Calculated properties

PtCu3 [Pm-3m]
functional: GGA-PBE
cell volume (4 atoms): 51.83 Å³
volume per atom: 12.96 Å³

MgLu2SiO6 [R-3]
functional: PET-OMat-S (machine-learned potential)
cell volume V (hexagonal axes, 30 atoms): 311.5 Å³

Ir₄SO₃Cl₄ [#156]
functional: r2SCAN+D3(BJ)
unit cell volume: 193.2 Å³
number of atoms in the cell: 12

strontium cadmium rhenium oxide (Sr₄CdRe₂O₁₂) [#2]
functional: r²SCAN
cell volume: 270.9 Å³
number of atoms in the cell: 19
volume per atom: 14.26 Å³

Ho6Ir2Cd [P-6]
functional: r²SCAN
volume of the conventional unit cell (9 atoms): 229.8 Å³

calcium lead sulfide (CaPbS₂) [#123]
functional: HSE
conventional cell volume (4 atoms): 100.0 Å³

C54 TiGe2 [Fddd]
functional: PET-OMAD-S (machine-learned potential)
cell volume (Z = 8): 371.6 Å³
volume per atom: 15.48 Å³

Ga₃AlAsSb₃ [#156]
functional: PET-OMAD-S (machine-learned potential)
unit-cell volume: 217.6 Å³
number of formula units Z: 1

calcium cadmium silicide (Ca₂CdSi) [#225]
functional: r²SCAN
unit-cell volume (16 atoms): 400.0 Å³
volume per atom: 25.00 Å³

rubidium potassium oxide (RbKO) [#131]
functional: PET-OMAD-S+D3(BJ) (machine-learned potential)
cell volume V (Z = 2): 131.4 Å³

Ta2O5 [Pmma]
functional: PET-OMat-S (machine-learned potential)
cell volume V (Z = 2): 179.3 Å³

barium calcium tin oxide (BaCaSn₂O₆) [#121]
functional: MACE-MPA-0+D3(BJ) (machine-learned potential)
unit cell volume: 271.0 Å³
number of formula units Z: 2
volume per atom: 13.55 Å³

yttrium ruthenium vanadium oxide (YRuVO₆) [#53]
functional: r²SCAN
unit cell volume (Z = 8): 878.4 Å³

Sb4SeS5 [Cm]
functional: PBE+D3(BJ)
unit cell volume: 481.2 Å³
number of atoms in the cell: 20
volume per atom: 24.06 Å³

calcium copper sulfide (CaCuS₂) [#123]
functional: GGA-PBEsol
cell volume (Z = 1): 76.69 Å³

MoAl12 [Im-3]
functional: r²SCAN
unit cell volume (Z = 2): 426.9 Å³

rubidium lithium magnesium selenide (RbLiMgSe₂) [#119]
functional: optB86b-vdW
unit-cell volume (10 atoms): 257.9 Å³

MgCdHg2Se4 [Pmm2]
functional: MACE-MPA-0 (machine-learned potential)
volume of the conventional unit cell: 238.9 Å³
number of atoms in the cell: 8

Al₂Tl₂TeSe₃ [#156]
functional: optPBE-vdW
unit cell volume: 209.6 Å³
number of formula units Z: 1
volume per atom: 26.20 Å³

titanium cadmium hydride (Ti₂CdH₂) [#139]
functional: rev-vdW-DF2
conventional cell volume (Z = 2): 115.7 Å³

hafnium titanium tungsten silicide (HfTiW₂Si₄) [#25]
functional: r²SCAN
conventional cell volume (8 atoms): 124.3 Å³
volume per atom: 15.53 Å³

Zn2Hg2Se3Te [Pm]
functional: Stillinger-Weber (force field)
unit cell volume: 212.4 Å³
number of formula units Z: 1

lime (CaO)
functional: r²SCAN
conventional cell volume (8 atoms): 111.1 Å³

GeF₂ [#19]
functional: r2SCAN+D4
unit cell volume (Z = 4): 187.7 Å³